DFT results

* Ta3RhIr2 (P4/mmm): r²SCAN bulk modulus B0 282 GPa
* TlBaLaSc₂Se₂S₄ (Cc, #9): r²SCAN bulk modulus B0 48 GPa
* Fe₇Ga₆ (R-3m, #166): r²SCAN bulk modulus B0 128 GPa
* antifluorite Li₂O: B3LYP bulk modulus B0 87 GPa [experimental value: bulk modulus = 90 GPa (anti-fluorite)]